Crystal, Space group, Method, Result
Ru2SbAs3, Pm, r2SCAN, isochoric heat capacity CV at T = 50 K 27.0 J/(mol K); isochoric heat capacity CV at T = 100 K 82.2 J/(mol K); isochoric heat capacity CV at T = 200 K 126.6 J/(mol K); isochoric heat capacity CV at T = 298 K 138.6 J/(mol K); isochoric heat capacity CV at T = 600 K 147.0 J/(mol K); isochoric heat capacity CV at T = 1000 K 148.8 J/(mol K)
YAsS4, P-1, r2SCAN+rVV10, isochoric heat capacity CV at T = 50 K 35.4 J/(mol K); isochoric heat capacity CV at T = 100 K 76.8 J/(mol K); isochoric heat capacity CV at T = 200 K 118.8 J/(mol K); isochoric heat capacity CV at T = 298 K 133.8 J/(mol K); isochoric heat capacity CV at T = 600 K 145.2 J/(mol K); isochoric heat capacity CV at T = 1000 K 148.2 J/(mol K)
Ta6Mo3Fe, P21/m, r2SCAN, hull distance 60 meV per atom; cohesive energy Ec 7.02 eV atom⁻¹; density of states at the Fermi energy 0.64 per eV per atom; γ_band 15.1 mJ/(mol K²); density ρ 14.39 g cm⁻³; spin-orbit-corrected formation energy per atom -0.100 eV atom⁻¹
MnRuSe2, P-4m2, r2SCAN+rVV10, entropy of lattice vibrations at 50 K 17.2 J/(mol K); entropy of lattice vibrations at 100 K 48.4 J/(mol K); entropy of lattice vibrations at 200 K 100.4 J/(mol K); entropy of lattice vibrations at 298 K 136.4 J/(mol K); entropy of lattice vibrations at 600 K 203.6 J/(mol K); entropy of lattice vibrations at 1000 K 254.0 J/(mol K)
Th2Ge, I4/mcm, "r2SCAN+rVV10, harmonic", "upper-to-lower edge frequency ratio of the lowest phonon band gap (r2SCAN, 1 if no gap) 1.07; zero-point energy (ZPE) calculated with r2SCAN 20.0 meV per atom; r²SCAN-calculated S_vib at 298 K 130.8 J/(mol K)"
YScAs2, R-3m, PBEsol, S_298.15 127.32 J/(mol K)
ordered NiS0.5Se0.5, P-4m2, PBEsol+DMFT, electronic specific heat coefficient 7.298 mJ/(mol K²)
MgAgGa14, P4/mmm, r2SCAN, hull distance 125 meV per atom; cohesive energy Ec 2.68 eV atom⁻¹; density of states at the Fermi energy 0.34 per eV per atom; γ_band 13.0 mJ/(mol K²); density ρ 6.48 g cm⁻³
Hf2NiPtCu2Al2, P-4m2, r2SCAN, hull distance 38 meV per atom; cohesive energy Ec 5.40 eV atom⁻¹; density of states at the Fermi energy 0.36 per eV per atom; γ_band 6.80 mJ/(mol K²); density ρ 11.03 g cm⁻³; spin-orbit-corrected formation energy per atom -0.646 eV atom⁻¹
ScZr2Pt2, P4/mbm, r2SCAN, hull distance 81 meV per atom; cohesive energy Ec 6.34 eV atom⁻¹; density of states at the Fermi energy 0.77 per eV per atom; γ_band 9.05 mJ/(mol K²); density ρ 10.33 g cm⁻³; spin-orbit-corrected formation energy per atom -0.987 eV atom⁻¹
AuSbO3, C2/m, r2SCAN, hull distance 40 meV per atom; cohesive energy Ec 3.87 eV atom⁻¹; density of states at the Fermi energy 0.03 per eV per atom; γ_band 0.35 mJ/(mol K²); density ρ 7.87 g cm⁻³; spin-orbit-corrected formation energy per atom -0.958 eV atom⁻¹
Zr2IrRh3, R-3m, PBEsol+DMFT, electronic specific heat coefficient 15.138 mJ/(mol K²)
BaMnCoP2, I-4m2, PBEsol+DMFT, electronic specific heat coefficient 8.695 mJ/(mol K²)
Cu6Zn5Ge, P2/m, r2SCAN, hull distance 44 meV per atom; cohesive energy Ec 2.93 eV atom⁻¹; density of states at the Fermi energy 0.24 per eV per atom; γ_band 6.8 mJ/(mol K²); density ρ 8.54 g cm⁻³
HfMo2Se2Te4, P3m1, PBEsol+DMFT, electronic specific heat coefficient 4.248 mJ/(mol K²)
Bi2CuF12, P-1, r2SCAN+rVV10, entropy of lattice vibrations at 50 K 45 J/(mol K); entropy of lattice vibrations at 100 K 132 J/(mol K); entropy of lattice vibrations at 200 K 288 J/(mol K); entropy of lattice vibrations at 298 K 405 J/(mol K); entropy of lattice vibrations at 600 K 642 J/(mol K); entropy of lattice vibrations at 1000 K 828 J/(mol K)
Fe2Co2Ni, I4/mmm, r2SCAN, hull distance 88 meV per atom; cohesive energy Ec 4.78 eV atom⁻¹; density of states at the Fermi energy 0.69 per eV per atom; γ_band 8.15 mJ/(mol K²); density ρ 8.43 g cm⁻³
Ba6ThO8, Fm-3m, "r2SCAN, harmonic, at constant volume", r²SCAN-calculated harmonic lattice heat capacity Cv at 298 K 342 J/(mol K)
SrZn2P2, P-3m1, PET-OMAD-S (machine-learned potential), S_298.15 158.75 J/(mol K)
Hf2Pt2SnGe, R3m, "a learned potential, quasi-harmonic to first order, at constant pressure, without any electrons' part, on a structure that the potential relaxed and DFT didn't", heat capacity at constant pressure at 300 K by a learned potential 144.6 J/(mol K)
Cu2InAlSe3S, P1, r2SCAN, entropy of lattice vibrations at 50 K 38.4 J/(mol K); entropy of lattice vibrations at 100 K 104.0 J/(mol K); entropy of lattice vibrations at 200 K 208.0 J/(mol K); entropy of lattice vibrations at 298 K 279.2 J/(mol K); entropy of lattice vibrations at 600 K 412.8 J/(mol K); entropy of lattice vibrations at 1000 K 513.6 J/(mol K)
CuMg14MnO16, Pmmm, r2SCAN+U, hull distance 32 meV per atom; density of states at the Fermi energy 0.07 per eV per atom; γ_band 5.4 mJ/(mol K²); density ρ 3.95 g cm⁻³
Fe3PdB2, Fmm2, PBEsol+DMFT, electronic specific heat coefficient 131.34 mJ/(mol K²)
BaMgPtZn2, Imm2, r2SCAN, hull distance 75 meV per atom; cohesive energy Ec 2.95 eV atom⁻¹; density of states at the Fermi energy 0.47 per eV per atom; γ_band 5.55 mJ/(mol K²); density ρ 7.19 g cm⁻³; spin-orbit-corrected formation energy per atom -0.458 eV atom⁻¹
TiW5, C2/m, PBEsol+DMFT, electronic specific heat coefficient 6.126 mJ/(mol K²)
VMnAs, Amm2, r2SCAN, hull distance 101 meV per atom; cohesive energy Ec 3.98 eV atom⁻¹; density of states at the Fermi energy 0.43 per eV per atom; γ_band 3.03 mJ/(mol K²); density ρ 7.12 g cm⁻³
Ti3TaIr2, P4/mmm, r2SCAN, hull distance 85 meV per atom; cohesive energy Ec 6.71 eV atom⁻¹; density of states at the Fermi energy 0.66 per eV per atom; γ_band 9.36 mJ/(mol K²); density ρ 12.56 g cm⁻³; spin-orbit-corrected formation energy per atom -0.663 eV atom⁻¹
BaCaAu3, Cmcm, r2SCAN, hull distance 11 meV per atom; cohesive energy Ec 3.70 eV atom⁻¹; density of states at the Fermi energy 0.41 per eV per atom; γ_band 4.90 mJ/(mol K²); density ρ 9.40 g cm⁻³; spin-orbit-corrected formation energy per atom -0.809 eV atom⁻¹
La5Co2Cu5, C2/m, r2SCAN, hull distance 118 meV per atom; cohesive energy Ec 4.08 eV atom⁻¹; density of states at the Fermi energy 0.83 per eV per atom; γ_band 23.4 mJ/(mol K²); density ρ 6.97 g cm⁻³
Pd4Cu2Zn3, P-3m1, r2SCAN, hull distance 78 meV per atom; cohesive energy Ec 3.55 eV atom⁻¹; density of states at the Fermi energy 0.25 per eV per atom; γ_band 5.40 mJ/(mol K²); density ρ 10.18 g cm⁻³
Zr2Ta3Ga4, P21/c, r2SCAN, hull distance 0.0 meV per atom; cohesive energy Ec 5.71 eV atom⁻¹; density of states at the Fermi energy 0.49 per eV per atom; γ_band 10.44 mJ/(mol K²); density ρ 10.5 g cm⁻³; spin-orbit-corrected formation energy per atom -0.535 eV atom⁻¹
Cs2RbPaSe4, P2/m, r2SCAN+rVV10, entropy of lattice vibrations at 50 K 84.8 J/(mol K); entropy of lattice vibrations at 100 K 183.2 J/(mol K); entropy of lattice vibrations at 200 K 307.2 J/(mol K); entropy of lattice vibrations at 298 K 384.0 J/(mol K); entropy of lattice vibrations at 600 K 522.4 J/(mol K); entropy of lattice vibrations at 1000 K 624.0 J/(mol K)